| formula | symmetry | system | theory | remark | result |
|---|---|---|---|---|---|
| 4H-SiC | - | (Al_Si–Si_C) defect complex | r2SCAN meta-GGA | Al_Si–Si_C(+5) may not be converged; Al_Si–Si_C(+4) may not be converged | (4+/5+) transition level above the valence band -0.32 eV |
| At2Br | C2 | sheet, 1 layer | DFT-LDA | - | cleaving energy 0.17 J/m^2 |
| BaHOBr | P63mc | - | optPBE-vdW | doubtful | mh* (harmonic average over directions) 1.934 m_0 |
| Al5GaRh6(021) surface | No. 65 | top layer half a layer of Rh, then Ga | r2SCAN meta-GGA | - | E_vac − EF 4.62 eV |
| Ir2CoMn | No. 139 | - | r2SCAN meta-GGA | - | magnetization M 0.02 μB per atom |
| TlLiS | No. 129 | point defect Li_i, at the defect's most favorable μ limit | r²SCAN+rVV10 with HSE06 band edges | - | formation energy (charge +1, Fermi level at VBM) -0.12 eV; formation energy (charge 0, Fermi level at VBM) 1.38 eV; formation energy (charge -1, Fermi level at VBM) 3.13 eV |
| HfTlTe2(10-13) surface | No. 164 | - | r²SCAN+rVV10 | - | E_surf 0.48 J/m^2 |
| GaSb(001) covered by ZrRuSi | - | - | r²SCAN with HSE06 band edges | this method failed its lab check | Schottky barrier height for electrons 0.53 eV; Schottky barrier height for holes 0.01 eV |
| Li2PbSiSeS3 | Cm | - | r2SCAN meta-GGA | - | formation energy per atom -1.05 eV per atom |
| Ag2BaSe2 | No. 139 | - | DFT-LDA | - | atomic volume 23.0 Å³/atom |
| In4Ba3O9 | No. 155 | - | HSE06 hybrid DFT | - | calculated E_gap 3.08 eV |
| SnCu2BeS4 | No. 121 | - | SevenNet-0 (machine-learned potential) | - | atomic volume 18.6 Å³/atom |
| Na3Pa2NpSe6 | C2/m | - | r²SCAN+rVV10 | - | Pa spin moment magnitude (with SOC) 1.24 μB; Np spin moment magnitude (with SOC) 3.57 μB; net spin magnetic moment including spin–orbit interaction 7.75 μB per formula unit |
| AlGaN2(000-1) covered by IrTe2 | - | - | r²SCAN with HSE06 band edges | this method failed its lab check | Schottky barrier height for electrons 2.98 eV; Schottky barrier height for holes 1.20 eV |
| BeAg2PbTe4 | Ama2 | - | r2SCAN meta-GGA | - | electronic DOS in a window of about ±0.4 eV centered on the Fermi energy 0.412 states/eV per atom |
| Al2NbHf3C2 | No. 156 | - | r2SCAN meta-GGA | - | ε2 at 0.5 eV excluding the intraband (Drude) term 44; ε2 at 0.75 eV excluding the intraband (Drude) term 34; ε2 at 1 eV excluding the intraband (Drude) term 25; ε2 at 1.25 eV excluding the intraband (Drude) term 20; ε2 at 1.5 eV excluding the intraband (Drude) term 20; ε2 at 2 eV excluding the intraband (Drude) term 15 |
| SnRh5YP2 | No. 123 | - | r2SCAN meta-GGA | - | width of the photon-energy range with hyperbolic dispersion 0.00 eV; average interband dielectric loss factor ε″ over the 800–2500 nm band 42 |
| AgK5O2S | No. 123 | point defect V_O | r²SCAN+rVV10 with HSE06 band edges | - | (0/+) donor level above the valence band 1.30 eV; donor ionization energy (0/+) 1.63 eV |
| Ti2Zr2C3 | No. 12 | under +3% shear between [001] and [010] | DFT (PBEsol) | - | electronic DOS in a window of about ±0.2 eV centered on the Fermi energy 0.433 states/eV per atom; E(ε) − E(0) 5.597 meV per atom; σ_shear 4.560 GPa |
| PdIrY2C | No. 123 | - | r²SCAN+SOC | - | electronic DOS in a window of about ±0.2 eV centered on the Fermi energy 0.397 states/eV per atom |
| wurtzite ZnO | - | under +4.5% shear between [1-100] and [11-20] | DFT-LDA | - | frequency of the lowest Γ-point optical mode (negative values denote imaginary frequencies) 86.37 cm⁻¹ |
| amorphous Al62Ti38 oxide | - | - | r²SCAN+rVV10 | a learned potential made the glass | specific heat capacity in the harmonic approximation at 500 K 0.920 J g⁻¹ K⁻¹; specific heat capacity in the harmonic approximation at 600 K 0.964 J g⁻¹ K⁻¹ |
| Ga3MnTi4 | No. 25 | - | r2SCAN meta-GGA | - | Fermi-level density of states 0.66 per eV per atom |
| PbSn3O8 | No. 6 | - | revTPSS | - | median energy of optical transitions 6.077 eV |
| MoTa2O6 | No. 162 | - | r²SCAN+U | - | linear pressure coefficient of Eg -1.5 meV/GPa; calculated dE_g/d ln V 0.28 eV; calculated volume deformation potential of the minimum direct band gap -0.25 eV; log-log slope of magnetic moment versus volume 0.26; bulk modulus −V(∂P/∂V) 182 GPa |
| La4SbSe3 | No. 47 | point defect S_Se (site 2 of 2), substitution level 1/12 | r2SCAN meta-GGA | - | lattice parameter a 4.398 Å; unit cell dimension b 6.225 Å; unit-cell edge length c 8.786 Å; average distance from the dopant site to its 6 nearest neighbors 3.032 Å; relative variation of the volume per atom -0.535 % |
| LaCaC4 | No. 12 | - | r2SCAN meta-GGA | - | unscreened free-carrier plasma energy ħω_p 3.93 eV; smallest principal Drude plasma energy ħω_p 3.06 eV; lowest plasmon energy 2.19 eV; spectral width of the transmission window above the plasmon 0.46 eV; −Re(ε)/Im(ε) at a wavelength of 633 nm 1.4; solar absorptivity of the opaque material 47 % |
| SnIr6Sc5 | No. 71 | - | r2SCAN meta-GGA | - | number of electrons in occupied 5p states per Sn atom 2.9; tin 5p band centre (filled states only, Fermi level at zero) -4.82 eV |
| InAlAs (93.75% In)/InP interface, pseudomorphic on InP(110) | - | - | HSE06 + SOC | - | CBO (InP relative to In0.9375Al0.0625As) 0.302 eV; VBO (In0.9375Al0.0625As relative to InP) 0.587 eV; calculated energy gap of In0.9375Al0.0625As 0.496 eV; calculated energy gap of InP 1.384 eV |
| Ruddlesden–Popper Co3La4O10 | No. 14 | - | r2SCAN meta-GGA | - | magnetization M 0.29 μB per atom |
| Y2Li2Ge3 | No. 63 | - | r2SCAN meta-GGA | - | atomic volume 19.1 Å³/atom |
| PbMg3Cl8 | R-3m | - | r²SCAN+rVV10 | - | atomic volume 24.5 Å³/atom |